DFT results

[revPBE] rhombohedral ScCl3 (scandium(III) chloride) in R-3, rhombohedral (remark: it relaxed far from the starting structure): lattice constant a = 6.597 Å, lattice constant c = 23.916 Å [measured: a = 6.384, c = 17.78 Å (BiI3 type)]
[HSE06 + spin-orbit coupling] monoclinic MgAsS3 in C2/m, monoclinic, electrons: Seebeck coefficient at 600 K (doping 1e+18 per cm³) = -656 μV/K, Seebeck coefficient at 600 K (doping 1e+19 per cm³) = -458 μV/K, Seebeck coefficient at 600 K (doping 1e+20 per cm³) = -264 μV/K, Seebeck coefficient at 600 K (doping 1e+21 per cm³) = -105 μV/K